DFT results

1. Hf3FeGe3 (C2/m): r2SCAN meta-GGA states at Fermi level with spin-orbit coupling 0.39 per eV per atom
2. PZT 50/50(110) (P4mm), outermost layer a half-occupied layer of Pb2O2, subsurface ZrTiO4: r2SCAN meta-GGA outer atoms move out from slab middle (Pb) -0.09 Å, outer atoms move out from slab middle (O) 0.04 Å
3. titanium niobium oxide (P1): HSE06 hybrid DFT calculated least direct gap 3.65 eV, calculated band gap with spin-orbit coupling 3.63 eV
4. Au5Zn2 (C2/c): r2SCAN meta-GGA formation energy -0.14 eV/atom
5. Fr2NbTe3O12 (R-3m): r2SCAN meta-GGA states at Fermi level with spin-orbit coupling 0.18 per eV per atom
6. Rb2GeF4Br2 (I4/mmm): SevenNet-0 (machine-learned potential) volume 26.0 Å³/atom
7. Tl2PuO2Cl4 (C2/m): r2SCAN+rVV10 volume 24.6 Å³/atom
8. ErPt2Si2(100) (P4/nmm): r2SCAN meta-GGA surface energy 1.42 J/m2
9. AgBSe2 (I-42d), Ag-site vacancy, optimal growth conditions for forming the defect: r2SCAN with HSE06 band edges formation energy with Fermi level at valence band top (charge 0) 0.51 eV, formation energy with Fermi level at valence band top (charge -1) 0.56 eV
10. BaIn2Te2Se2 (Cccm), evaluated at temperature T = 600 K: r2SCAN+rVV10 lattice thermal conductivity (a) 1.0 W/(m K), lattice thermal conductivity (b) 0.62 W/(m K), lattice thermal conductivity (c) 0.55 W/(m K)
11. C8H10 (P21/c), at 1 GPa: HSE06+D3 calculated smallest direct gap 5.261 eV
12. Ca5As4 (Cmce): r2SCAN+rVV10 electron effective mass 0.83 m_e
13. Tl3BiPo (P21/m): r2SCAN+rVV10 states at the Fermi level per eV per atom of its element (Tl 6s) 0.010, states at the Fermi level per eV per atom of its element (Tl 6p) 0.065, states at the Fermi level per eV per atom of its element (Bi 6s) 0.020, states at the Fermi level per eV per atom of its element (Bi 6p) 0.085, states at the Fermi level per eV per atom of its element (Po 6p) 0.031
14. SrCaNiF6 (P-31c): r2SCAN+U field gradient Vzz (Sr) -0.76 ×10²¹ V/m², field gradient's asymmetry (Sr) 0.00, quadrupole coupling size (Sr) 5.57 MHz, highest NQR line (Sr) 0.928 MHz, field gradient Vzz (Ca) 2.42 ×10²¹ V/m², field gradient's asymmetry (Ca) 0.00
15. In2WO5 (P21/c): r2SCAN meta-GGA density 7.30 g/cm³, cohesive energy 5.28 eV/atom
16. MoMnFe (Imma): r2SCAN meta-GGA magnetic moment 0.37 μB/atom